DFT results

formula, system, functional, remark, result, expt.
Ti on top of InGaAs2(001), -, r2SCAN with HSE06 band edges, this method failed a lab check: a barrier's change between two contacts on one III–V crystal; this method failed a lab check: a barrier's change between two nitrides or other such compounds on Si or Ge, electron barrier height -0.19 eV; hole barrier height 0.71 eV, -
Co2MnSi(111) [Fm-3m] on top of BAs(111)B [F-43m], -, r2SCAN+rVV10 with HSE06 band edges, this method failed a lab check: a barrier's change between two metals on one substrate, electron barrier height 1.36 eV; hole barrier height 0.393 eV, -
Ru(0001) on ZnO(11−20), -, r2SCAN+rVV10 with HSE06 band edges, -, electron barrier height 0.26 eV, "Ru on ZnO: Schottky barrier for electrons = 0.92 eV ((0001) face, organic clean, air exposed; ideality factor 1.0, I-V)"
Pm-3m NiAl(111) on P63/mmc ScAl3C3(0001), -, r2SCAN+rVV10 with HSE06 band edges, this method failed a lab check: a barrier's change between two metals on one substrate, electron barrier height 0.590 eV; hole barrier height 0.139 eV, -
Pnma PtSi(011) on R-3m YOF(01-12), -, r2SCAN+rVV10 with HSE06 band edges, this method failed a lab check: a barrier's change between two metals on one substrate, electron barrier height 2.13 eV; hole barrier height 4.53 eV, -
ZrGa2 on top of AlGaN2(10-10), -, r2SCAN with HSE06 band edges, this method failed its lab check, electron barrier height 1.53 eV; hole barrier height 2.65 eV, -
"Mo5Si3 on Si(111), with segregated N", -, r2SCAN with HSE06 band edges, this method failed its lab check, electron barrier height 0.52 eV; hole barrier height 0.60 eV, -
"MoSi2 on top of Si(100), with interfacial Bi", -, r2SCAN with HSE06 band edges, this method failed its lab check, electron barrier height 0.47 eV; hole barrier height 0.65 eV, -
TiGe2(111) [Fddd] on top of CaH2(011) [Pnma], -, r2SCAN+rVV10 with HSE06 band edges, this method failed a lab check: a barrier's change between two metals on one substrate, electron barrier height 1.16 eV; hole barrier height 2.97 eV, -
Pnma Ni3B(011) on I-42m Cu2HgGeS4(110), -, r2SCAN+rVV10 with HSE06 band edges, this method failed a lab check: a barrier's change between two metals on one substrate, electron barrier height 0.486 eV; hole barrier height 0.597 eV, -
TiSi2(010) [Cmcm] on top of As2Te3(201) [C2/m], -, r2SCAN+rVV10 with HSE06 band edges, this method failed a lab check: a barrier's change between two metals on one substrate, electron barrier height 0.38 eV; hole barrier height 0.28 eV, -
Be(10-10) [P63/mmc] on top of ScBO3(10-14) [R-3c], -, r2SCAN+rVV10 with HSE06 band edges, this method failed a lab check: a barrier's change between two metals on one substrate, electron barrier height 1.42 eV; hole barrier height 4.89 eV, -
Cu(001) on YAlO3(100), -, r2SCAN+rVV10 with HSE06 band edges, -, electron barrier height 3.20 eV, -
Pm-3m LuPd(100) on I-4 Cu2ZnSnS4(001), -, r2SCAN+rVV10 with HSE06 band edges, this method failed a lab check: a barrier's change between two metals on one substrate, electron barrier height 0.18 eV; hole barrier height 1.15 eV, -
"Sb-for-As substitution at the Pd/GaAs interface, Pd(001) on GaAs(001)", 1.56×10¹⁴ cm⁻², r2SCAN meta-GGA, an idealized interface; this method failed its lab check on Si and Ge, Schottky barrier height for electrons 0.58 eV; p-type SBH 0.38 eV, -
GdB2 on top of 3C-SiC(110), -, r2SCAN with HSE06 band edges, this method failed its lab check; 4f levels left out, electron barrier height 0.69 eV; hole barrier height 1.53 eV, -
Ag(100) [Fm-3m] on top of K2HgO2(001) [I4/mmm], -, r2SCAN+rVV10 with HSE06 band edges, this method failed a lab check: a barrier's change between two metals on one substrate, electron barrier height 2.38 eV; hole barrier height 0.911 eV, -
Gd on top of AlGaN2(0001), -, r2SCAN with HSE06 band edges, this method failed its lab check; 4f levels left out, electron barrier height 0.64 eV; hole barrier height 3.55 eV, -
Ag(111) on rutile-structured SiO2(110), -, r2SCAN+rVV10 with HSE06 band edges, -, electron barrier height 2.65 eV, "Ag on SiO2 (amorphous): Schottky barrier for electrons = 4.2 eV (film, relative to Al barrier set at 3.2 eV, MOS flat-band voltage)"
LaSe(100) [Fm-3m] on top of Ba2ZrO4(001) [I4/mmm], -, r2SCAN+rVV10 with HSE06 band edges, this method failed a lab check: a barrier's change between two metals on one substrate, electron barrier height 0.148 eV; hole barrier height 4.46 eV, -
TaNi3 on SiGe(110), -, r2SCAN with HSE06 band edges, this method failed its lab check, electron barrier height 0.74 eV; hole barrier height 0.30 eV, -
BaPd(010) [Cmcm] on top of GaSe(0001) [P-6m2], -, r2SCAN+rVV10 with HSE06 band edges, this method failed a lab check: a barrier's change between two metals on one substrate, electron barrier height 0.03 eV; hole barrier height 1.75 eV, -
TaB2(10-12) [P6/mmm] on top of YBO3(100) [Cmcm], -, r2SCAN+rVV10 with HSE06 band edges, this method failed a lab check: a barrier's change between two metals on one substrate, electron barrier height 2.28 eV; hole barrier height 4.84 eV, -
Ru(0001) on CaTiO3(001) (orthorhombic perovskite structure), -, r2SCAN+rVV10 with HSE06 band edges, -, electron barrier height 0.31 eV, -
TiW(100) [Fd-3m] [bcc (100)] on top of KAlF4(001) [P4/mbm], -, r2SCAN+rVV10 with HSE06 band edges, this method failed a lab check: a barrier's change between two metals on one substrate, electron barrier height 4.50 eV; hole barrier height 5.20 eV, -
Mo(110) on β-silicon nitride-structured Si3N4(10−10), -, r2SCAN+rVV10 with HSE06 band edges, -, electron barrier height 3.00 eV, -
1L WS2/Td-MoTe2, -, r2SCAN+rVV10 with HSE06 band edges, "this method failed a lab check: a barrier's change between two contacts, against spectra", electron barrier height 0.961 eV; hole barrier height 1.11 eV, -
1L SnS/Pb(100), -, r2SCAN+rVV10 with HSE06 band edges, "this method failed a lab check: a barrier's change between two contacts, against spectra", electron barrier height 0.844 eV; hole barrier height 1.294 eV, -
Ti(0001) [P63/mmc] on top of CdZnTe2(100) [P-4m2] [zincblende (110)], -, r2SCAN+rVV10 with HSE06 band edges, this method failed a lab check: a barrier's change between two metals on one substrate, electron barrier height 0.83 eV; hole barrier height 0.70 eV, -
AuAl2 on top of InP(110), -, r2SCAN with HSE06 band edges, this method failed a lab check: a barrier's change between two contacts on one III–V crystal; this method failed a lab check: a barrier's change between two nitrides or other such compounds on Si or Ge, electron barrier height 0.04 eV; hole barrier height 1.30 eV, -
1L h-BN/In(101), -, r2SCAN+rVV10 with HSE06 band edges, -, electron barrier height 2.513 eV; hole barrier height 3.108 eV, -
Ta5Si3(211) [I4/mcm] on top of Bi2O3(11-1) [P21/c], -, r2SCAN+rVV10 with HSE06 band edges, this method failed a lab check: a barrier's change between two metals on one substrate, electron barrier height 0.902 eV; hole barrier height 2.16 eV, -